Calculated properties

ErAs in Fm-3m was studied in r²SCAN, where its bare intraband plasma frequency ħω_p equals 2.03 eV, its lowest plasmon energy equals 11.52 eV, its total solar absorptance of an opaque surface equals 63 %, its daylight transmittance of a 10 nm film equals 40 % and its average interband ε₂ between 800 and 2500 nm equals 5.8.

A substitutional Li impurity at the Ca site (Li_{Ca}) in grossite CaAl₄O₇ (defect formation energy minimized over growth conditions) was studied in r2SCAN with HSE06 band edges, where its E_f(q = 0, EF = E_VBM) equals 3.44 eV and its E_f(q = -1, EF = E_VBM) equals 4.36 eV.

The (101) facet of PrZnSbO in P4/nmm, tetragonal (top layer Sb, then ZnO, from the bulk band edges) was studied in HSE06 (remark: 4f levels left out), where its surface electron affinity (EA) equals 3.8 eV.

Ba₃MnSn₂O₉ in P-3m1, trigonal was studied in r2SCAN+U (remark: without LO-TO splitting), where its highest phonon wavenumber at q = 0 (without LO–TO splitting) equals 751 cm⁻¹.

Within r2SCAN+U, CuTeF₆ in P-1, triclinic is found to have a cell volume per atom of 14 Å^3/atom.

ordered La₃Ga₀.₅Al₀.₅ in I4/mmm, tetragonal was studied in r²SCAN, where its density of states at the Fermi energy equals 0.94 per eV per atom.

Within r2SCAN+rVV10 with HSE06 band edges, a Br monovacancy (V_{Br}) in LiSn₂BrCl₄ in C2/m, monoclinic (remark: By its imaginary polar vibration the perfect crystal would distort at 0 K, and these numbers are for the undistorted form) is found to have a FWHM at 300 K of the luminescence from hole capture by a centre of charge -1 of 0.47 eV.

A substitutional Cd impurity at the Ag site (Cd_{Ag}) in Au₃Ag₂Bi₃ in P6₃/mcm, hexagonal (1-in-8 replacement) was studied in PET-OMAD-S (machine-learned potential), where its substitution energy E_sub equals -0.3 eV.

TiSi₃O₈ in C2/m, monoclinic was studied in HSE06+BSE, where its exciton binding energy (lowest direct state) equals 0.783 eV and its refractive index at 589 nm including excitonic effects equals 2.049.

Within r²SCAN, La₂Fe₃Co in R-3m, rhombohedral is found to have an average QTAIM atomic volume of La of 20.6 Å3, an average QTAIM atomic volume of Co of 16.8 Å3 and an average QTAIM atomic volume of Fe of 16.1 Å3.

Within r2SCAN+rVV10, P6₃/mmc ScAl₃C₃(0001) deposited on Fd-3m ZnFe₂O₄(111) is found to have a work per unit area to separate the interface into two free surfaces of 3.34 J/m², a shortest nearest-neighbor distance across the interface of 1.48 Å and a dipole potential step across the interface of -3.35 eV.

Within r²SCAN, ZrNbO₄ in I4₁md, tetragonal is found to have a G-modulus of 84.9 GPa, a Young's modulus of 226 GPa, a Poisson's ratio σ of 0.33, a volumetric mass density of 5.54 g/cm³, a bulk modulus of elasticity of 222 GPa and an elastic anisotropy (universal index) of 1.9.

Within PBEsol, Au₅Al₂ in C2/c, monoclinic is found to have a N(E) within ~0.4 eV of EF of 0.268 states/eV per atom.

the Pnnm CuSe₂(010)/Cmcm InI(010) contact was studied in r2SCAN+rVV10 with HSE06 band edges (remark: this method failed a lab check: a barrier's change between two metals on one substrate), where its electron injection barrier equals 1.26 eV and its hole injection barrier equals 0.16 eV.

VW2MnB4 in Pmm2 was studied in r²SCAN, where its imaginary part of the interband dielectric function at 0.5 eV equals 62, its imaginary part of the interband dielectric function at 0.75 eV equals 39, its imaginary part of the interband dielectric function at 1 eV equals 42, its imaginary part of the interband dielectric function at 1.25 eV equals 38, its imaginary part of the interband dielectric function at 1.5 eV equals 29 and its imaginary part of the interband dielectric function at 2 eV equals 22.

non-crystalline In₀.₇Zn₀.₂Sn₀.₁O₁.₄₅ was studied in r2SCAN+rVV10 (remark: a learned potential made the glass), where its specific mass equals 6.63 g/cm³.